Computed values

According to r2SCAN, Y₂PS in R3̄m, #166 has a unit-cell volume (hexagonal axes) of 264.8 Å³, a number of atoms in the cell of 12 and a volume per atom of 22.07 Å³.

According to LDA, BaAgAs in P63/mmc has a unit cell volume (6 atoms) of 155.1 Å³.

According to r2SCAN, Ba4AuO in I41/a has a conventional cell volume (Z = 4) of 964.3 Å³.

At the PET-MAD-S 1.6+D3(BJ) (machine-learned potential) level, Sn₂GeS₂Se₄ in Cm, #8 shows a unit cell volume of 429.3 Å³ and a number of atoms in the cell of 18.

At the PBE level, TaNbC in P3m1, #156 shows a cell volume (Z = 1) of 42.16 Å³.

According to MACE-MPA-0+D3(BJ) (machine-learned potential), CoAsO₄ in C2/m, #12 has a unit-cell volume (12 atoms) of 128.6 Å³.

According to MACE-MPA-0 (machine-learned potential), mikasaite (Fe₂S₃O₁₂) has a conventional cell volume (hexagonal axes) of 1392 Å³, a number of atoms in the cell of 102 and a volume per atom of 13.65 Å³.

According to PET-MAD-S 1.6 (machine-learned potential), TaVN₂ in P3m1, #156 has a cell volume V (12 atoms) of 136.0 Å³.

According to LAK, CaCu5-type LaCo5 in P6/mmm has a volume of the unit cell (Z = 1) of 95.54 Å³.

According to r2SCAN, NaCu₃S₈ in R3̄, #148 has a cell volume (hexagonal axes) of 623.9 Å³ and a number of atoms in the cell of 36.

At the r2SCAN+rVV10 level, Ge₄SeS₃ in P1̄, #2 shows a cell volume (16 atoms) of 348.2 Å³ and a volume per atom of 21.76 Å³.

According to LDA, Ni₃In₂Sn₃ in R3̄m, #166 has a cell volume (hexagonal axes, Z = 3) of 431.7 Å³ and a volume per atom of 17.99 Å³.

According to EAM (force field), TaCo2Al in P4/mmm (remark: doubtful: it relaxed to a cell whose proportions differ from the given one's by over 8%) has a cell volume (4 atoms) of 56.22 Å³.

At the HSE06 level, SrGa₄S₇ in C2/c, #15 shows a conventional cell volume of 1189 Å³ and a number of atoms in the cell of 48.

At the r2SCAN+D4 level, Ta₃Nb₂O₁₁ClF in Cmcm, #63 shows a conventional cell volume (72 atoms) of 1076 Å³ and a volume per atom of 14.95 Å³.

At the EAM (force field) level, Pt₃AgCu₄ in P2/m, #10 shows a volume of the conventional unit cell of 104.9 Å³ and a number of atoms in the cell of 8.

According to r2SCAN, CaReB₄ in Cmmm, #65 has a cell volume of 247.7 Å³, a number of atoms in the cell of 24 and a volume per atom of 10.32 Å³.

At the PBE+D3 level, chalcopyrite LiInTe₂ shows a unit cell volume (16 atoms) of 526.2 Å³.

At the rev-vdW-DF2 level, Ta₂Te₃ in C2/m, #12 shows a cell volume of 524.4 Å³, a number of formula units Z of 4 and a volume per atom of 26.22 Å³.

According to HSE06, Zr₄CN in Cmmm, #65 has a unit cell volume of 197.3 Å³, a number of formula units Z of 2 and a volume per atom of 16.44 Å³.

At the PBEsol+D3(BJ) level, Bi₂Te₂S in R3̄m, #166 shows a volume of the conventional unit cell (hexagonal axes) of 432.4 Å³ and a number of atoms in the cell of 15.

At the LAK level, Rb2CuCl4 in Cmce shows a conventional cell volume (28 atoms) of 801.6 Å³.

According to PBEsol, LaGa₂Sb in P4/mmm, #123 has a volume of the unit cell of 92.56 Å³, a number of atoms in the cell of 4 and a volume per atom of 23.14 Å³.

According to r2SCAN+rVV10, Y₂HgI₆ in P3̄1m, #162 has a conventional cell volume (9 atoms) of 428.9 Å³.